{"formula": "MnCs2Cl4Br2", "sg": "I4/mmm, No. 139", "xc": "PET-OMat-S (machine-learned potential)", "cell volume V [Å³]": 609.5, "number of atoms in the cell": 18}
{"formula": "Y4Ba2Se3S3", "sg": "C2/m, No. 12", "xc": "r2SCAN", "cell volume V [Å³]": 615.9, "number of formula units Z": 2}